Computed values

Compound  Space group  Functional  Energy above the ground-state hull [meV per atom]  Cohesive energy (E_coh) [eV/atom]  Total DOS at the Fermi energy [per eV per atom]  Unenhanced Sommerfeld coefficient γ [mJ/(mol K²)]  Mass per unit volume [g/cc]  E_form (SOC) [eV/atom]
LaPd2PtSi  P4mm, #99  r2SCAN  0.0  5.53  0.53  6.25  10.12  -1.014